Computed values

La2PtGa7 (space group P4mm, No. 99) was studied in r²SCAN, where its ħω_p equals 3.24 eV, its r.m.s. Fermi speed equals 5.79 ×10⁵ m/s, its ρλ equals 29.8 ×10⁻¹⁶ Ω m², its smallest intraband plasma frequency equals 2.11 eV, its ħω_p (max) equals 3.68 eV and its electrical resistivity times electron mean free path (ρ·λ) for transport along the best axis equals 23.6 ×10⁻¹⁶ Ω m².
La3Ag4Ga2 (space group C2/m, No. 12) was studied in r²SCAN, where its ħω_p equals 3.42 eV, its r.m.s. Fermi speed equals 3.55 ×10⁵ m/s, its ρλ equals 16.9 ×10⁻¹⁶ Ω m², its smallest intraband plasma frequency equals 2.85 eV, its ħω_p (max) equals 3.92 eV and its electrical resistivity times electron mean free path (ρ·λ) for transport along the best axis equals 13.6 ×10⁻¹⁶ Ω m².
Within r²SCAN, IrAuZn2 (space group P4/mmm, No. 123) is found to have a ħω_p of 4.96 eV, a r.m.s. Fermi speed of 7.70 ×10⁵ m/s, a ρλ of 17.3 ×10⁻¹⁶ Ω m², a smallest intraband plasma frequency of 4.42 eV, a ħω_p (max) of 5.88 eV and an electrical resistivity times electron mean free path (ρ·λ) for transport along the best axis of 12.0 ×10⁻¹⁶ Ω m².
Within r²SCAN, SrY3S4 (space group Cmmm, No. 65) is found to have a ħω_p of 4.91 eV, a r.m.s. Fermi speed of 7.38 ×10⁵ m/s, a ρλ of 15.9 ×10⁻¹⁶ Ω m², a smallest intraband plasma frequency of 4.77 eV, a ħω_p (max) of 5.11 eV and an electrical resistivity times electron mean free path (ρ·λ) for transport along the best axis of 15.0 ×10⁻¹⁶ Ω m².
Within r²SCAN, W3Ni2Ir2 (space group Cmmm) is found to have a ħω_p of 5.20 eV, a r.m.s. Fermi speed of 5.12 ×10⁵ m/s, a ρλ of 10.0 ×10⁻¹⁶ Ω m², a smallest intraband plasma frequency of 3.05 eV, a ħω_p (max) of 6.57 eV and an electrical resistivity times electron mean free path (ρ·λ) for transport along the best axis of 6.40 ×10⁻¹⁶ Ω m².
BaRhAs (space group P213) was studied in r2SCAN+rVV10, where its ħω_p equals 2.25 eV, its r.m.s. Fermi speed equals 4.32 ×10⁵ m/s and its ρλ equals 42.6 ×10⁻¹⁶ Ω m².
Within r²SCAN, Sr3SbO6 (space group R-3, No. 148) is found to have a ħω_p of 0.96 eV, a r.m.s. Fermi speed of 0.87 ×10⁵ m/s, a ρλ of 49.7 ×10⁻¹⁶ Ω m², a smallest intraband plasma frequency of 0.81 eV, a ħω_p (max) of 1.02 eV and an electrical resistivity times electron mean free path (ρ·λ) for transport along the best axis of 44.8 ×10⁻¹⁶ Ω m².
Within r²SCAN, Sc4Rh2AuIn (space group R-3m, No. 166) is found to have a ħω_p of 4.89 eV, a r.m.s. Fermi speed of 5.13 ×10⁵ m/s, a ρλ of 11.1 ×10⁻¹⁶ Ω m², a smallest intraband plasma frequency of 4.56 eV, a ħω_p (max) of 5.04 eV and an electrical resistivity times electron mean free path (ρ·λ) for transport along the best axis of 10.4 ×10⁻¹⁶ Ω m².
Within r2SCAN+rVV10, Rb2Tl2Te3 (space group C2/m, No. 12) is found to have a ħω_p of 0.34 eV, a r.m.s. Fermi speed of 3.13 ×10⁵ m/s, a smallest intraband plasma frequency of 0.09 eV, a ħω_p (max) of 0.54 eV and an electrical resistivity times electron mean free path (ρ·λ) for transport along the best axis of 706 ×10⁻¹⁶ Ω m².
Within r2SCAN+rVV10, CoNbTe2 (space group P21/c, No. 14) is found to have a ħω_p of 1.41 eV, a r.m.s. Fermi speed of 1.95 ×10⁵ m/s, a ρλ of 51.5 ×10⁻¹⁶ Ω m², a smallest intraband plasma frequency of 0.82 eV, a ħω_p (max) of 1.65 eV and an electrical resistivity times electron mean free path (ρ·λ) for transport along the best axis of 37.4 ×10⁻¹⁶ Ω m².
Ta2NbZn (space group P21/m, No. 11) was studied in r²SCAN, where its ħω_p equals 4.17 eV, its r.m.s. Fermi speed equals 3.64 ×10⁵ m/s, its ρλ equals 11.3 ×10⁻¹⁶ Ω m², its smallest intraband plasma frequency equals 3.58 eV, its ħω_p (max) equals 4.71 eV and its electrical resistivity times electron mean free path (ρ·λ) for transport along the best axis equals 8.72 ×10⁻¹⁶ Ω m².
La4SnCBi (space group Cmcm, No. 63) was studied in r²SCAN, where its ħω_p equals 1.84 eV, its r.m.s. Fermi speed equals 2.88 ×10⁵ m/s, its ρλ equals 44.5 ×10⁻¹⁶ Ω m², its smallest intraband plasma frequency equals 1.28 eV, its ħω_p (max) equals 2.20 eV and its electrical resistivity times electron mean free path (ρ·λ) for transport along the best axis equals 31.0 ×10⁻¹⁶ Ω m².
Within r2SCAN+rVV10, YGaI (space group P-3m1) is found to have a ħω_p of 1.26 eV, a r.m.s. Fermi speed of 2.82 ×10⁵ m/s, a ρλ of 91.9 ×10⁻¹⁶ Ω m², a smallest intraband plasma frequency of 0.71 eV, a ħω_p (max) of 1.46 eV and an electrical resistivity times electron mean free path (ρ·λ) for transport along the best axis of 70.6 ×10⁻¹⁶ Ω m².
Within r²SCAN, Ni2SiAs (space group Pbca, No. 61) is found to have a ħω_p of 3.08 eV, a r.m.s. Fermi speed of 3.66 ×10⁵ m/s, a ρλ of 20.7 ×10⁻¹⁶ Ω m², a smallest intraband plasma frequency of 2.32 eV, a ħω_p (max) of 3.51 eV and an electrical resistivity times electron mean free path (ρ·λ) for transport along the best axis of 16.1 ×10⁻¹⁶ Ω m².
Ca2NiSn2 (space group C2/m) was studied in r²SCAN, where its ħω_p equals 3.09 eV, its r.m.s. Fermi speed equals 4.34 ×10⁵ m/s, its ρλ equals 24.6 ×10⁻¹⁶ Ω m², its smallest intraband plasma frequency equals 2.16 eV, its ħω_p (max) equals 4.12 eV and its electrical resistivity times electron mean free path (ρ·λ) for transport along the best axis equals 14.5 ×10⁻¹⁶ Ω m².
Hf3NiPd3As4 (space group Pm, No. 6) was studied in r²SCAN, where its ħω_p equals 1.02 eV, its r.m.s. Fermi speed equals 3.05 ×10⁵ m/s, its ρλ equals 148 ×10⁻¹⁶ Ω m², its smallest intraband plasma frequency equals 0.81 eV, its ħω_p (max) equals 1.17 eV and its electrical resistivity times electron mean free path (ρ·λ) for transport along the best axis equals 103 ×10⁻¹⁶ Ω m².
Within r²SCAN, YScHf2As4 (space group P2/m, No. 10) is found to have a ħω_p of 4.83 eV, a r.m.s. Fermi speed of 6.89 ×10⁵ m/s, a ρλ of 15.4 ×10⁻¹⁶ Ω m², a smallest intraband plasma frequency of 4.57 eV, a ħω_p (max) of 5.03 eV and an electrical resistivity times electron mean free path (ρ·λ) for transport along the best axis of 14.3 ×10⁻¹⁶ Ω m².
Zr6ZnGa (space group Pm-3, No. 200) was studied in r²SCAN, where its ħω_p equals 2.95 eV, its r.m.s. Fermi speed equals 4.27 ×10⁵ m/s and its ρλ equals 26.1 ×10⁻¹⁶ Ω m².
Ti4Sb2P (space group Pbam, No. 55) was studied in r²SCAN, where its ħω_p equals 1.89 eV, its r.m.s. Fermi speed equals 1.84 ×10⁵ m/s, its ρλ equals 28.0 ×10⁻¹⁶ Ω m², its smallest intraband plasma frequency equals 1.60 eV, its ħω_p (max) equals 2.16 eV and its electrical resistivity times electron mean free path (ρ·λ) for transport along the best axis equals 21.2 ×10⁻¹⁶ Ω m².
Within r²SCAN, NiRh2Zn4 (space group I4/mmm) is found to have a ħω_p of 4.12 eV, a r.m.s. Fermi speed of 7.35 ×10⁵ m/s, a ρλ of 21.7 ×10⁻¹⁶ Ω m², a smallest intraband plasma frequency of 3.50 eV, a ħω_p (max) of 4.39 eV and an electrical resistivity times electron mean free path (ρ·λ) for transport along the best axis of 19.3 ×10⁻¹⁶ Ω m².
Within r²SCAN, Sc4GaGeC2 (space group P-6m2, No. 187) is found to have a ħω_p of 4.42 eV, a r.m.s. Fermi speed of 7.54 ×10⁵ m/s, a ρλ of 22.6 ×10⁻¹⁶ Ω m², a smallest intraband plasma frequency of 0.27 eV, a ħω_p (max) of 5.41 eV and an electrical resistivity times electron mean free path (ρ·λ) for transport along the best axis of 15.1 ×10⁻¹⁶ Ω m².
Within r²SCAN, Hf3CuZn2 (space group P4/mmm, No. 123) is found to have a ħω_p of 3.09 eV, a r.m.s. Fermi speed of 2.81 ×10⁵ m/s, a ρλ of 16.5 ×10⁻¹⁶ Ω m², a smallest intraband plasma frequency of 2.96 eV, a ħω_p (max) of 3.16 eV and an electrical resistivity times electron mean free path (ρ·λ) for transport along the best axis of 16.4 ×10⁻¹⁶ Ω m².
SrRuGa4 (space group Pmma, No. 51) was studied in r²SCAN, where its ħω_p equals 3.87 eV, its r.m.s. Fermi speed equals 4.94 ×10⁵ m/s, its ρλ equals 17.7 ×10⁻¹⁶ Ω m², its smallest intraband plasma frequency equals 2.40 eV, its ħω_p (max) equals 5.16 eV and its electrical resistivity times electron mean free path (ρ·λ) for transport along the best axis equals 10.6 ×10⁻¹⁶ Ω m².
La5Fe2B6 (space group R-3m, No. 166) was studied in r²SCAN, where its ħω_p equals 1.30 eV, its r.m.s. Fermi speed equals 1.62 ×10⁵ m/s, its ρλ equals 50.0 ×10⁻¹⁶ Ω m², its smallest intraband plasma frequency equals 1.27 eV, its ħω_p (max) equals 1.34 eV and its electrical resistivity times electron mean free path (ρ·λ) for transport along the best axis equals 45.5 ×10⁻¹⁶ Ω m².
MgCuAu2 (space group P4/mmm, No. 123) was studied in r²SCAN, where its ħω_p equals 8.49 eV, its r.m.s. Fermi speed equals 12.3 ×10⁵ m/s, its ρλ equals 8.65 ×10⁻¹⁶ Ω m², its smallest intraband plasma frequency equals 7.64 eV, its ħω_p (max) equals 8.89 eV and its electrical resistivity times electron mean free path (ρ·λ) for transport along the best axis equals 8.04 ×10⁻¹⁶ Ω m².
Within r²SCAN, Sc3NbPd12 (space group P4/mmm) is found to have a ħω_p of 3.32 eV, a r.m.s. Fermi speed of 5.11 ×10⁵ m/s, a ρλ of 25.0 ×10⁻¹⁶ Ω m², a smallest intraband plasma frequency of 2.79 eV, a ħω_p (max) of 3.56 eV and an electrical resistivity times electron mean free path (ρ·λ) for transport along the best axis of 21.5 ×10⁻¹⁶ Ω m².
BaLaMn2O5 (space group P4/mmm, No. 123) was studied in r2SCAN+U, where its ħω_p equals 2.63 eV, its r.m.s. Fermi speed equals 6.66 ×10⁵ m/s, its ρλ equals 47.2 ×10⁻¹⁶ Ω m², its smallest intraband plasma frequency equals 0.02 eV, its ħω_p (max) equals 3.22 eV and its electrical resistivity times electron mean free path (ρ·λ) for transport along the best axis equals 31.5 ×10⁻¹⁶ Ω m².
MgIn2 (space group Cmcm, No. 63) was studied in r²SCAN, where its ħω_p equals 8.09 eV, its r.m.s. Fermi speed equals 12.2 ×10⁵ m/s, its ρλ equals 9.75 ×10⁻¹⁶ Ω m², its smallest intraband plasma frequency equals 7.23 eV, its ħω_p (max) equals 8.50 eV and its electrical resistivity times electron mean free path (ρ·λ) for transport along the best axis equals 8.94 ×10⁻¹⁶ Ω m².
FeNiPd4 (space group Cmmm, No. 65) was studied in r²SCAN, where its ħω_p equals 5.70 eV, its r.m.s. Fermi speed equals 5.31 ×10⁵ m/s, its ρλ equals 10.3 ×10⁻¹⁶ Ω m², its smallest intraband plasma frequency equals 5.27 eV, its ħω_p (max) equals 6.07 eV and its electrical resistivity times electron mean free path (ρ·λ) for transport along the best axis equals 8.67 ×10⁻¹⁶ Ω m².
Within r2SCAN+rVV10, In6GaBi2 (space group C2/m, No. 12) is found to have a ħω_p of 6.02 eV, a r.m.s. Fermi speed of 9.06 ×10⁵ m/s, a ρλ of 13.4 ×10⁻¹⁶ Ω m², a smallest intraband plasma frequency of 5.16 eV, a ħω_p (max) of 6.48 eV and an electrical resistivity times electron mean free path (ρ·λ) for transport along the best axis of 11.6 ×10⁻¹⁶ Ω m².
Within r²SCAN, NdNi9Si2 (space group I41/amd, No. 141) is found to have a ħω_p of 2.81 eV, a r.m.s. Fermi speed of 2.54 ×10⁵ m/s, a ρλ of 17.9 ×10⁻¹⁶ Ω m², a smallest intraband plasma frequency of 2.24 eV, a ħω_p (max) of 3.69 eV and an electrical resistivity times electron mean free path (ρ·λ) for transport along the best axis of 11.4 ×10⁻¹⁶ Ω m².
Gd (space group Fm-3m) was studied in r²SCAN, where its ħω_p equals 2.80 eV, its r.m.s. Fermi speed equals 3.34 ×10⁵ m/s and its ρλ equals 22.4 ×10⁻¹⁶ Ω m².